## VS2 (I-42d)
r2SCAN results
magnetic moment: 1.00 μB per formula unit

## Gd2Zr2O7 (Pmm2)
r2SCAN results
remark: the magnetic order is undecided
total magnetic moment: 0.00 μB per formula unit

## Rb2MgSnS4 (I-42m)
r2SCAN+rVV10 results
net moment per formula unit: 0.00 μB

## HfTiFe10 (C2/m)
r2SCAN results
remark: doubtful; another spin order may be lower
total spin moment per formula unit: 21.69 μB

## CsCoO2 (P4/nmm)
r2SCAN+SOC results
remark: not the ground state
magnetic moment per formula unit: 4.00 μB

## glaserite-type K3LuV2O8
r2SCAN+rVV10 results
magnetic moment per formula unit: 0.00 μB

## Cs3TaS4 (I-43m)
r2SCAN results
total magnetic moment: 0.00 μB per formula unit

## Y2MnNi2Si5 (Ibam)
r2SCAN results
magnetic moment: 0.00 μB per formula unit

## BaLaSn (I4/mmm)
r2SCAN results
total spin moment: 0.00 μB/formula unit

## Mn4Ni3Cu3Si2 (P-6m2)
r2SCAN results
total spin moment: 0.00 μB per formula unit

## MnFeAuAl3 (I4/mmm)
SCAN+rVV10 results
remark: another spin order may be lower
magnetic moment: 4.76 μB per formula unit

## UPb3 (P4/mmm)
HSE06 results
magnetic moment per formula unit: 0.00 μB

## NaLaAsH (P-6m2)
PBE results
magnetic moment: 0.00 μB per formula unit

## Hf3CN (R3m)
r2SCAN results
total magnetic moment: 0.00 μB/formula unit

## NaNiO2 (Pna21)
HSE06 results
magnetic moment: 0.00 μB/formula unit

## Ce2O2Te (P-3m1)
PBEsol results
remark: another spin order may be lower
net moment per formula unit: 1.99 μB